Computed values

[HSE06 + SOC] BaMg(CO3)2 (R-3c), holes: peak τ-scaled power factor σS²/τ at 300 K = 7.3 ×10¹⁰ W/(m K² s), peak τ-scaled power factor σS²/τ at 600 K = 18 ×10¹⁰ W/(m K² s), peak τ-scaled power factor σS²/τ at 900 K = 27 ×10¹⁰ W/(m K² s)
[r2SCAN] trirutile-type lithium hexafluorogermanate: dimensionless Fröhlich parameter α (electrons) = 4.19, Eb of the large electron polaron = 307.2 meV, phonon-renormalised electron mass (Fröhlich polaron) = 2.303 m0, Fröhlich polaron coupling constant αh of valence-band holes = 8.78, optical dielectric constant entering the Fröhlich polaron model = 2.06, zero-frequency permittivity ε(0) used in polaron modelling = 6.1